We ran r2SCAN+rVV10 on HfYON glass (28 at.% Hf, 7.4 at.% Y, 59.4 at.% O and 5.2 at.% N) (remark: a learned potential made the glass) and found that its isochoric specific heat capacity from harmonic phonons at 100 K is 0.124 J g⁻¹ K⁻¹, its isochoric specific heat capacity from harmonic phonons at 150 K is 0.183 J g⁻¹ K⁻¹, its isochoric specific heat capacity from harmonic phonons at 200 K is 0.229 J g⁻¹ K⁻¹, its isochoric specific heat capacity from harmonic phonons at 250 K is 0.262 J g⁻¹ K⁻¹, its isochoric specific heat capacity from harmonic phonons at room temperature is 0.287 J g⁻¹ K⁻¹ and its isochoric specific heat capacity from harmonic phonons at 400 K is 0.318 J g⁻¹ K⁻¹.

We ran r²SCAN on Er2RhSi3 [P63/mmc, No. 194] and found that its Rh-site Vzz is 9.63 ×10²¹ V/m², its electric field gradient asymmetry η at the rhodium nucleus is 0.00, its Si-site Vzz is -1.97 ×10²¹ V/m² and its electric field gradient asymmetry η at the silicon nucleus is 0.33.

We ran HSE06+BSE on Na2ScBiSe2S2 [P2/m] and found that its binding energy of the lowest zero-momentum exciton is 0.335 eV.

We ran PET-OMAD-S+D3(BJ) (machine-learned potential) on KSbTe2 [R-3m, No. 166] and found that its frequency of the lowest Γ-point optical mode (negative values denote imaginary frequencies) is 77.50 cm⁻¹.

When MgVO3 [Cmcm, No. 63] is calculated with r2SCAN+U, the energy above the convex hull is 0.0 meV per atom and the ρ_calc is 2.95 g/cc.

We ran r²SCAN on La2Ir4GaAs3 [P-4m2, No. 115] and found that its 5d-projected local density of states at the Fermi level per eV per lanthanum atom is 0.77, its 4f-projected local density of states at the Fermi level per eV per lanthanum atom is 0.11, its 5d-projected local density of states at the Fermi level per eV per iridium atom is 0.48, its 4s-projected local density of states at the Fermi level per eV per gallium atom is 0.088, its 4p-projected local density of states at the Fermi level per eV per gallium atom is 0.56 and its 4s-projected local density of states at the Fermi level per eV per arsenic atom is 0.050.

We ran r²SCAN on the (001) surface plane of SrSi6 [Cmcm, No. 63] and found that its surface energy is 0.7 J m-2.

We ran r²SCAN on Ca4Pt3Ag [Pmm2] and found that its electronic density of states at the Fermi level N(EF) is 0.26 per eV per atom.

When CsCaAsI6 [P312, No. 149] is calculated with r2SCAN+rVV10, the computed direct band gap is 2.90 eV and the computed Eg (with SOC) is 2.60 eV.

We ran phonons alone in r2SCAN, at 300 K on Sc3GeSe2 [Immm, No. 71] and found that its r2SCAN electron mean free path at room temperature, including any spin-orbit correction is 10.3 nm and its phonon-limited electrical resistivity at room temperature is 19.64 uOhm cm.

We ran r²SCAN on GaZrF5 [P21/c, No. 14] and found that its Ga-site Vzz is 5.26 ×10²¹ V/m², its electric field gradient asymmetry η at the gallium nucleus is 0.58, its absolute value of the nuclear quadrupole coupling constant of gallium is 21.7 MHz, its Ga NQR frequency ν_NQR (highest line) is 11.5 MHz, its Zr-site Vzz is -4.38 ×10²¹ V/m² and its electric field gradient asymmetry η at the zirconium nucleus is 0.69.

We ran r2SCAN+U on CuCrF5 [C2/c, No. 15] and found that its energy above the convex hull is 52 meV per atom and its ρ_calc is 4.13 g/cc.

When Ra2MgB6O12 [R-3, No. 148] is calculated with r²SCAN, the DOS effective mass md* of the conduction band is 0.47 m₀, the NC (300 K) is 8e+18 per cm³, the energy difference between the first and second conduction bands is 1.32 eV, the mh* is 3.6 m₀, the hole DOS mass mdh is 10 m₀ and the effective valence band density of states (300 K) is 8.5e+20 per cm³.

When In2VO5 [Pna21, No. 33] is calculated with r2SCAN+U shifted to the HSE06 gap, the computed absorption onset relative to the band gap is 0.49 eV, the threshold energy for direct absorption of 10 per micrometer is 2.82 eV, the direct absorption coefficient at 589 nm is 0.00 per μm and the ideal solar cell efficiency for a 0.5 μm thick absorber with direct absorption only is 8.0 %.

We ran r²SCAN on GaHfN2 [P-3m1, No. 164] and found that its computed direct band gap is 1.23 eV.

When BaPa4O10 [I4/mmm, No. 139] is calculated with r²SCAN, the formation energy from the elements is -3.8 eV/atom.

We ran HSE06 on a substitutional arsenic impurity at the sulfur site in YPS [Pnma, No. 62] (4c site (0.49, 0.25, 0.69)) and found that its E(0/+) - E_VBM is 0.14 eV, its E_CBM - E(0/+) is 0.76 eV, its E(-/0) - E_VBM is 0.55 eV and its E_CBM - E(-/0) is 0.35 eV.

When MnIrPtAu [Pmmm, No. 47] is calculated with PET-OMat-S (machine-learned potential), the volume is 15 A^3/atom.

We ran r²SCAN on SrEuCu2Sn4 [Amm2, No. 38] and found that its electronic density of states at the Fermi level N(EF) is 0.36 per eV per atom.

When amorphous SnO2-In2O3-SiO2 (29.3 mol% SiO2 and 22 mol% In2O3, balance SnO2) is calculated with r2SCAN+rVV10 (remark: a learned potential made the glass; this method failed its lab check; its conductivities tend to be low), the Allen-Feldman thermal conductivity at 600 K is 0.766 W/(m·K).

We ran the Bethe-Salpeter equation (on r2SCAN's bands, from G0W0's gap) on MoO3 [Pmc21] (gap: G0W0) and found that its computed excitation energy of the lowest bright exciton (using the G0W0 quasiparticle gap) is 3.15 eV.

When Ta2Mo3 [P4/mmm] is calculated with r²SCAN, the Re(ε) at 633 nm is -2.9 and the ε2 at 633 nm is 20.

We ran r2SCAN+U on In2UBr4Cl2 [C2/m, No. 12] and found that its In-site Vzz is -2.66 ×10²¹ V/m², its electric field gradient asymmetry η at the indium nucleus is 0.66, its absolute value of the nuclear quadrupole coupling constant of indium is 49.7 MHz, its In NQR frequency ν_NQR (highest line) is 7.98 MHz, its Br-site Vzz is -7.00 ×10²¹ V/m² and its electric field gradient asymmetry η at the bromine nucleus is 0.29.

We ran r²SCAN on the (010) surface plane of Sr2InGa2 [C2/m, No. 12] (Sr2InGa2-terminated, with Sr2InGa2 beneath) and found that its outward displacement of the outermost In atoms relative to the slab centre is 0.07 Å and its outward displacement of the outermost Sr atoms relative to the slab centre is 0.06 Å.